Within DFT (r2SCAN), hexagonal Co3Sc2Sn (#194) is found to have a magnitude of ms(Sc) with SOC of 0.36 μB, a magnitude of ms(Co) with SOC of 1.69 μB and a total spin moment M_spin with spin–orbit coupling (SOC) of 3.52 μB per formula unit.

Within r2SCAN+rVV10, monoclinic Ba2Na3NpS6 (#12) is found to have a magnitude of ms(Np) with SOC of 2.19 μB.

Within r2SCAN+rVV10, Tl5CmS4 (C2/m) is found to have an abs(ms) on Cm (SOC) of 6.51 μB.

tetragonal Hf2NbPd9 (#123) was studied in DFT (r2SCAN), where its magnitude of ms(Nb) with SOC equals 0.77 μB and its total spin moment M_spin with spin–orbit coupling (SOC) equals 1.18 μB per formula unit.

tetragonal GdOsRhSi2 (#119) was studied in DFT (r2SCAN), where its magnitude of ms(Gd) with SOC equals 7.06 μB.

Within r2SCAN+U, Rb3PuCl6 (P21/c) is found to have a magnitude of ms(Pu) with SOC of 4.55 μB and a total spin moment M_spin with spin–orbit coupling (SOC) of 4.85 μB per formula unit.

Within DFT (r2SCAN), tetragonal Mn3Pt12Sc (#123) is found to have a magnitude of ms(Mn) with SOC of 4.06 μB and a total spin moment M_spin with spin–orbit coupling (SOC) of 13.30 μB per formula unit.

monoclinic EuI6Na3 (#5) was studied in r2SCAN+rVV10, where its magnitude of ms(Eu) with SOC equals 6.45 μB.

Within DFT (r2SCAN), monoclinic IrLa2O6 (#14) is found to have a magnitude of ms(Ir) with SOC of 1.05 μB and a magnitude of ms(O) with SOC of 0.17 μB.

LiYbPb (P-6m2) was studied in DFT (r2SCAN), where its magnitude of ms(Yb) with SOC equals 0.14 μB.

PdCrSbO6 (P42nm) was studied in r2SCAN+U, where its magnitude of ms(Cr) with SOC equals 2.38 μB.

monoclinic AgGdS3Yb (#12) was studied in DFT (r2SCAN), where its magnitude of ms(Gd) with SOC equals 6.95 μB.

Ba7ZnBi2O2 (I4/mmm) was studied in r2SCAN+rVV10, where its magnitude of ms(Zn) with SOC equals 0.50 μB and its total spin moment M_spin with spin–orbit coupling (SOC) equals 2.02 μB per formula unit.

monoclinic CrN6Na3Np2 (#12) was studied in DFT (r2SCAN), where its magnitude of ms(Cr) with SOC equals 2.43 μB, its magnitude of ms(Np) with SOC equals 1.17 μB and its total spin moment M_spin with spin–orbit coupling (SOC) equals 4.87 μB per formula unit.

Within DFT (r2SCAN), monoclinic Cr2Te4V (#8) is found to have a magnitude of ms(V) with SOC of 2.32 μB, a magnitude of ms(Te) with SOC of 0.19 μB and a total spin moment M_spin with spin–orbit coupling (SOC) of 9.07 μB per formula unit.

Within DFT (r2SCAN), tetragonal ClCuLaO7Ta2 (#123) is found to have a magnitude of ms(Cu) with SOC of 0.60 μB.

trigonal AmK2O8RbV2 (#164) was studied in DFT (r2SCAN), where its magnitude of ms(Am) with SOC equals 5.14 μB and its total spin moment M_spin with spin–orbit coupling (SOC) equals 5.82 μB per formula unit.

Within DFT (r2SCAN), orthorhombic MnPTa (#62) is found to have a magnitude of ms(Mn) with SOC of 2.31 μB.

Within DFT (r2SCAN), tetragonal CrRh2Sb (#139) is found to have a magnitude of ms(Cr) with SOC of 3.36 μB.

monoclinic S6U2V (#14) was studied in DFT (r2SCAN), where its magnitude of ms(U) with SOC equals 1.61 μB, its magnitude of ms(V) with SOC equals 1.39 μB and its total spin moment M_spin with spin–orbit coupling (SOC) equals 4.76 μB per formula unit.

Within DFT (r2SCAN), monoclinic Ba3Cu2O10PtY2 (#12) is found to have a magnitude of ms(Cu) with SOC of 0.62 μB.

monoclinic Cl5LiNaPu (#15) was studied in r2SCAN+U, where its magnitude of ms(Pu) with SOC equals 4.56 μB and its total spin moment M_spin with spin–orbit coupling (SOC) equals 4.86 μB per formula unit.

Within r2SCAN+U+rVV10, CrAmI6 (C2/m) is found to have a magnitude of ms(Cr) with SOC of 3.28 μB, a magnitude of ms(Am) with SOC of 5.87 μB and a total spin moment M_spin with spin–orbit coupling (SOC) of 8.92 μB per formula unit.

FeNi5Pt2 (Pbam) was studied in DFT (r2SCAN), where its magnitude of ms(Fe) with SOC equals 3.29 μB, its magnitude of ms(Ni) with SOC equals 0.89 μB, its magnitude of ms(Pt) with SOC equals 0.38 μB and its total spin moment M_spin with spin–orbit coupling (SOC) equals 8.03 μB per formula unit.

Within r2SCAN+rVV10, monoclinic Li2Pb3Se6U (#12) is found to have a magnitude of ms(U) with SOC of 1.86 μB.

hexagonal Co6ScSn6 (#191) was studied in DFT (r2SCAN), where its magnitude of ms(Sc) with SOC equals 0.23 μB and its magnitude of ms(Co) with SOC equals 1.38 μB.

Within r2SCAN+rVV10, monoclinic I6MgU (#15) is found to have a magnitude of ms(U) with SOC of 1.93 μB and a total spin moment M_spin with spin–orbit coupling (SOC) of 1.92 μB per formula unit.

tetragonal MoNi12Sn3 (#123) was studied in DFT (r2SCAN), where its magnitude of ms(Mo) with SOC equals 0.24 μB and its total spin moment M_spin with spin–orbit coupling (SOC) equals 0.55 μB per formula unit.

Within r2SCAN+U, InPuCl4 (C2/c) is found to have a magnitude of ms(Pu) with SOC of 4.54 μB and a total spin moment M_spin with spin–orbit coupling (SOC) of 4.85 μB per formula unit.

Within r2SCAN+U+rVV10, triclinic Cl8KRb2W (#2) is found to have a magnitude of ms(W) with SOC of 0.63 μB and a total spin moment M_spin with spin–orbit coupling (SOC) of 0.97 μB per formula unit.

Nb3VTe8 (R-3m) was studied in r2SCAN+rVV10, where its magnitude of ms(V) with SOC equals 1.98 μB.

Within DFT (r2SCAN), KPbPdF6 (Imma) is found to have a magnitude of ms(Pd) with SOC of 0.56 μB.